| Crystal | Space group | Method | Result |
|---|---|---|---|
| WTe3O12 | P-1 | r²SCAN shifted to the HSE06 gap | energy at which direct absorption first reaches 1 per micrometre 3.87 eV; calculated onset–gap separation (E_onset − E_gap) 0.36 eV; energy at which direct absorption first reaches 10 per micrometre 4.17 eV; direct contribution to the absorption coefficient at 589 nm 0.00 per μm; theoretical maximum power conversion efficiency of a 0.5 μm thick solar cell from direct absorption 0.3 % |
| CaIn2SrCl6 | R3 | DFT-HSE06 | density 2.883 g/cm3; mean distance to the closest neighbouring atom 2.847 Å; a-axis lattice constant 7.687 Å; cell length c 19.25 Å; ⟨d⟩ from the Sr site to its 6 NNs 2.892 Å |